{"compound": "CoNi2InC", "space_group": "#123", "method": "r2SCAN meta-GGA", "magnitude of CQ(Ni) [MHz]": 8.32, "highest zero-field quadrupole resonance frequency of the Ni nuclei [MHz]": 4.19, "indium electric field gradient (Vzz) [×10²¹ V/m²]": 1.91, "asymmetry parameter of the electric field gradient at In": 0.00, "magnitude of CQ(In) [MHz]": 35.6, "highest zero-field quadrupole resonance frequency of the In nuclei [MHz]": 5.94}
{"compound": "LuNi4Cd", "space_group": "F-43m", "method": "r2SCAN meta-GGA", "elastic constant C11 [GPa]": 237, "elastic constant C12 [GPa]": 113, "elastic constant C44 [GPa]": 81.5}
{"compound": "rutile SnO2", "system": "substitutional As on the O site (As_O), 1 in every 16 substituted", "method": "DFT-LDA", "maximum atom-resolved spin moment [μB]": 0.333}
{"compound": "Ba2ZnSi2O7", "space_group": "#15", "system": "at 300 kelvin", "method": "r2SCAN meta-GGA", "κ_lat [W/mK]": 3.2, "isotope-pure lattice thermal conductivity (LTC) [W/mK]": 3.2, "lattice thermal conductivity at a crystallite size of 100 nm [W/mK]": 2.3, "thermal diffusivity α (lattice only) [mm²/s]": 1.6, "constant-volume heat capacity [MJ/(m³ K)]": 2.01, "heat-capacity-weighted anharmonic phonon linewidth as a percentage of frequency": 2.5}
{"compound": "chalcopyrite BeSnN2", "method": "r2SCAN meta-GGA", "Pugh ratio (K/G)": 1.68, "longitudinal elastic wave velocity (vl) [km s⁻¹]": 7.19, "sound velocity vT (shear mode) [km s⁻¹]": 4.14, "average speed of sound [km s⁻¹]": 4.60, "Debye temp. [K]": 616, "minimum lattice thermal conductivity [W/mK]": 1.7}
{"compound": "Sr2Au5Sn2", "space_group": "C2/m", "method": "r2SCAN meta-GGA", "DOS at the Fermi level [per eV per atom]": 0.39}
{"compound": "MgNiP2O7", "space_group": "C2", "method": "r²SCAN+U", "avg. spin mag. moment per Ni (own + induced) [μB]": 2}
{"compound": "Li2MgSnSe4", "space_group": "#10", "method": "r2SCAN meta-GGA", "volume [Å³ per atom]": 21.0}
{"compound": "ZrNbPd", "space_group": "#129", "method": "r2SCAN meta-GGA", "DOS at the Fermi level [per eV per atom]": 0.65}
{"compound": "ordered Ga0.5Al0.5N", "space_group": "#156", "system": "vacancy on the N sublattice (V_N), on the 1b lattice site, (x, y, z) = (1/3, 2/3, 0.87)", "method": "r²SCAN with HSE06 band edges", "FWHM at 300 K of the luminescence from hole capture by a centre of charge 0 [eV]": 0.54}
{"compound": "Ca2LaCu2Al7", "space_group": "#166", "method": "r2SCAN meta-GGA", "unscreened Drude plasma energy [eV]": 4.01, "lowest principal unscreened plasma frequency [eV]": 3.30, "lowest plasmon energy [eV]": 13.58, "plasmonic quality factor −ε1/ε2 at 633 nm": 0.24, "solar energy absorption of an opaque layer [%]": 36, "visible light transmittance of a 10 nm film [%]": 20}
{"compound": "PbBi2S4", "space_group": "Pnma", "method": "HSE06 hybrid DFT", "remark": "it relaxed far from the starting structure", "calculated band gap [eV]": 1.55}